Calculated properties

InSnO3I in Pmmm was studied in SevenNet-0 (machine-learned potential), where its cell volume (Z = 1) equals 106.7 Å³ and its volume per atom equals 17.78 Å³. NaGaAs in C2/m, #12 was studied in PET-OMAD-S (machine-learned potential), where its cell volume (12 atoms) equals 275.6 Å³ and its volume per atom equals 22.97 Å³. ZrTiAs2 in P-3m1, #164 was studied in r²SCAN, where its cell volume equals 151.9 Å³, its number of formula units Z equals 2 and its volume per atom equals 18.99 Å³. Within r²SCAN+SOC, BaCaLi2Zn2 in P-3m1, #164 is found to have a cell volume of 164.9 Å³, a number of formula units Z of 1 and a volume per atom of 27.48 Å³. (CH8N5)(C4N5) in P21, #4 was studied in GGA-PBEsol, where its cell volume equals 508.3 Å³ and its number of formula units Z equals 2. Within PET-OMAD-S+D3(BJ) (machine-learned potential), Cu2SnBr6 in R-3, #148 is found to have a cell volume (hexagonal axes, 27 atoms) of 664.0 Å³. Within r²SCAN, InMoO in P-3m1, #164 is found to have a cell volume (6 atoms) of 96.54 Å³. Within WC, LaPdNiZn in R3m, #160 is found to have a cell volume (hexagonal axes, 12 atoms) of 225.9 Å³. Within HSE, SnAu2InBi in P3m1, #156 is found to have a cell volume of 282.3 Å³, a number of atoms in the cell of 10 and a volume per atom of 28.23 Å³. Ti4Fe in I4/m, #87 was studied in GGA-PBEsol, where its cell volume (Z = 2) equals 148.4 Å³ and its volume per atom equals 14.84 Å³. Within HSE, ZrPd2Hg in Fmmm, #69 is found to have a cell volume of 278.6 Å³ and a number of atoms in the cell of 16. Within GGA-PBEsol, AuNiPdGe in P3m1, #156 is found to have a cell volume of 58.57 Å³ and a number of atoms in the cell of 4. Within MACE-MPA-0 (machine-learned potential), CaMn2PAs in P3m1 is found to have a cell volume of 90.20 Å³ and a number of formula units Z of 1. Within r²SCAN+rVV10, Ag2AlSbTe4 in I-4, #82 is found to have a cell volume of 534.2 Å³ and a number of atoms in the cell of 16. Within PET-OMAD-S (machine-learned potential), rock-salt ScBi in Fm-3m is found to have a cell volume of 209.2 Å³ and a number of formula units Z of 4. Within LDA, BaGa2Te4 in P4/nbm, #125 is found to have a cell volume (Z = 2) of 453.7 Å³. Nb2ReRuAu2 in Pmma, #51 was studied in GGA-PBEsol, where its cell volume (Z = 2) equals 193.9 Å³. Within r²SCAN, RbSmS2 in R-3m, #166 is found to have a cell volume (hexagonal axes, Z = 3) of 343.9 Å³ and a volume per atom of 28.66 Å³. Within r²SCAN+rVV10, RbLiLaBr5 in C2/c, #15 is found to have a cell volume of 1160 Å³ and a number of formula units Z of 4. C15 CaPd2 in Fd-3m, #227 was studied in RPBE, where its cell volume equals 481.0 Å³, its number of formula units Z equals 8 and its volume per atom equals 20.04 Å³. Within BLYP, Mg2HgPb in Fm-3m, #225 is found to have a cell volume (Z = 4) of 397.5 Å³. Within r²SCAN+D3(BJ)-ATM, In5GaSe3S3 in Cm, #8 is found to have a cell volume of 657.3 Å³ and a number of atoms in the cell of 24. Zn16HfTi7O32 in C2/m, #12 was studied in r²SCANh, where its cell volume equals 1213 Å³ and its number of atoms in the cell equals 112. VSi17N24 in Pm, #6 was studied in r²SCAN, where its cell volume equals 442.7 Å³ and its number of atoms in the cell equals 42. Pb2ZnTeO6 in Fm-3m, #225 was studied in HSE, where its cell volume equals 512.8 Å³ and its number of formula units Z equals 4. Within r²SCAN, Mg2Ir5B2As in P4/mbm, #127 is found to have a cell volume of 261.4 Å³, a number of formula units Z of 2 and a volume per atom of 13.07 Å³. InSeS in P21/c, #14 was studied in r²SCAN, where its cell volume (12 atoms) equals 318.6 Å³. La2AsI2 in P-3m1 was studied in vdW-DF3-opt2, where its cell volume (5 atoms) equals 178.7 Å³. Within r²SCAN, WSiC2 in R3m, #160 is found to have a cell volume (hexagonal axes) of 139.4 Å³ and a number of formula units Z of 3. Within PET-OMat-S (machine-learned potential), FeRu4CoAl6 in Amm2, #38 (remark: not the ground state) is found to have a cell volume (Z = 2) of 315.0 Å³. PtNi3 in I4/mmm, #139 was studied in r²SCAN, where its cell volume (16 atoms) equals 190.0 Å³. Rb3SmEr2S6 in C2/m was studied in r²SCAN+rVV10, where its cell volume equals 646.3 Å³ and its number of formula units Z equals 2.